Calculations on LaPd2Sn (space group Pnma) with r²SCAN yield a nearest-neighbour bond length d(Pd–Sn) of 2.67 angstrom and a nearest-neighbour bond length d(La–Pd) of 3.11 angstrom.

With r²SCAN, we obtain for Pd6AgAu3 intermetallic (space group P2_1/m) a Pd–Pd nearest-neighbor distance of 2.76 angstrom, a nearest-neighbour bond length d(Pd–Au) of 2.77 angstrom and a nearest-neighbour bond length d(Ag–Au) of 2.78 angstrom.

With r²SCAN, we obtain for Ca5As2OS (space group Cmc2_1) a nearest-neighbour bond length d(Ca–O) of 2.21 angstrom, a nearest-neighbour bond length d(Ca–S) of 2.74 angstrom and a nearest-neighbour bond length d(Ca–As) of 2.98 angstrom.

Calculations on La4SnAs2S (space group P2/m) with r²SCAN+rVV10 yield a nearest-neighbour bond length d(La–As) of 3.04 angstrom, a nearest-neighbour bond length d(La–S) of 3.10 angstrom and a nearest-neighbour bond length d(La–Sn) of 3.16 angstrom.

Calculations on lead zirconium titanium oxide (Pb3Zr2TiO9) (space group Cm) with r²SCAN yield a nearest-neighbour bond length d(Ti–O) of 1.77 angstrom, a nearest-neighbour bond length d(Zr–O) of 2.01 angstrom and a nearest-neighbour bond length d(Pb–O) of 2.38 angstrom.

Calculations on Hf3Ag2 (space group I4/mmm) with r²SCAN yield an Ag–Ag nearest-neighbor distance of 2.84 angstrom, a nearest-neighbour bond length d(Hf–Ag) of 2.90 angstrom and a Hf–Hf nearest-neighbor distance of 3.08 angstrom.

Calculations on zirconium gallium oxide (Zr3GaO) (space group Cmcm) with r²SCAN yield a nearest-neighbour bond length d(Zr–O) of 2.26 angstrom and a nearest-neighbour bond length d(Zr–Ga) of 2.77 angstrom.

Calculations on lithium manganese fluoride (Li2Mn3F8) (space group P-1) with r²SCAN+U yield a nearest-neighbour bond length d(Li–F) of 1.87 angstrom and a nearest-neighbour bond length d(Mn–F) of 2.04 angstrom.

With r²SCAN, we obtain for Mg8Au2In intermetallic (space group Imm2) a nearest-neighbour bond length d(Mg–Au) of 2.74 angstrom and a nearest-neighbour bond length d(Mg–In) of 2.90 angstrom.

Calculations on strontium cerium copper silicide (SrCeCu2Si2) (space group P-3m1) with r²SCAN yield a nearest-neighbour bond length d(Cu–Si) of 2.43 angstrom, a nearest-neighbour bond length d(Ce–Si) of 3.02 angstrom and a nearest-neighbour bond length d(Sr–Cu) of 3.29 angstrom.

With r²SCAN+rVV10, we obtain for barium gold sulfide (Ba2AuS) (space group Pmmn) a nearest-neighbour bond length d(Ba–S) of 3.15 angstrom and a nearest-neighbour bond length d(Ba–Au) of 3.26 angstrom.

With r²SCAN, we obtain for Eu4CmS5 (space group I4/mmm) a d_NN(Cm–S) of 2.83 angstrom and a nearest-neighbour bond length d(Eu–S) of 2.89 angstrom.

Calculations on V4W2Al3 intermetallic (space group P-1) with r²SCAN yield a V–V nearest-neighbor distance of 2.58 angstrom, a nearest-neighbour bond length d(V–Al) of 2.60 angstrom, a nearest-neighbour bond length d(V–W) of 2.62 angstrom and an Al–Al nearest-neighbor distance of 2.64 angstrom.

Calculations on CsCrP2OS6 (space group C2) with r²SCAN+rVV10 yield a nearest-neighbour bond length d(P–O) of 1.66 angstrom, a nearest-neighbour bond length d(P–S) of 1.95 angstrom, a nearest-neighbour bond length d(Cr–S) of 2.30 angstrom and a nearest-neighbour bond length d(Cs–S) of 3.49 angstrom.

With r²SCAN, we obtain for PbIn2PuO8 (space group Cmmm) a nearest-neighbour bond length d(Pu–O) of 2.05 angstrom, a nearest-neighbour bond length d(Pb–O) of 2.08 angstrom and a nearest-neighbour bond length d(In–O) of 2.14 angstrom.

With r²SCAN, we obtain for titanium iridium nitride (Ti3IrN) (space group Pm-3m) a nearest-neighbour bond length d(Ti–N) of 2.03 angstrom and a nearest-neighbour bond length d(Ti–Ir) of 2.88 angstrom.

Calculations on bismuth nickel telluride (BiNiTe) (space group P3m1) with r²SCAN+rVV10 yield a nearest-neighbour bond length d(Ni–Te) of 2.53 angstrom and a nearest-neighbour bond length d(Bi–Ni) of 2.66 angstrom.

With r²SCAN, we obtain for Be2(BO3)F (space group R-3c) a nearest-neighbour bond length d(B–O) of 1.37 angstrom and a nearest-neighbour bond length d(Be–F) of 1.57 angstrom.

Calculations on YMgRh4 intermetallic (space group F-43m) with r²SCAN yield a Rh–Rh nearest-neighbor distance of 2.60 angstrom, a nearest-neighbour bond length d(Mg–Rh) of 3.06 angstrom and a nearest-neighbour bond length d(Y–Rh) of 3.06 angstrom.

Calculations on Sc3CSe (space group P2_1/m) with r²SCAN yield a nearest-neighbour bond length d(Sc–C) of 2.25 angstrom and a nearest-neighbour bond length d(Sc–Se) of 2.78 angstrom.

With r²SCAN+U, we obtain for strontium lanthanum manganese oxide (SrLaMnO4) (space group I4mm) a nearest-neighbour bond length d(Mn–O) of 1.93 angstrom, a nearest-neighbour bond length d(La–O) of 2.33 angstrom and a nearest-neighbour bond length d(Sr–O) of 2.44 angstrom.

With r²SCAN, we obtain for Ti2Mo intermetallic (space group I4/mmm) a nearest-neighbour bond length d(Ti–Mo) of 2.70 angstrom.

With r²SCAN+rVV10, we obtain for silver aluminum selenide (AgAl4Se7) (space group Pmn2_1) a nearest-neighbour bond length d(Al–Se) of 2.37 angstrom and a nearest-neighbour bond length d(Ag–Se) of 2.54 angstrom.

With r²SCAN, we obtain for lithium actinium copper arsenide (LiAcCu2As2) (space group P-3m1) a nearest-neighbour bond length d(Cu–As) of 2.49 angstrom, a nearest-neighbour bond length d(Li–Cu) of 2.68 angstrom and a nearest-neighbour bond length d(Ac–As) of 3.17 angstrom.